Calculated properties

Within LDA, Pt2CuGa in Fm-3m is found to have a volume per atom of 13.5 Å3/atom.
tetragonal InGa2 in I41/amd was studied in r²SCAN+SOC, where its mean density of states in a window of roughly ±0.4 eV centred on EF equals 0.412 states/eV per atom.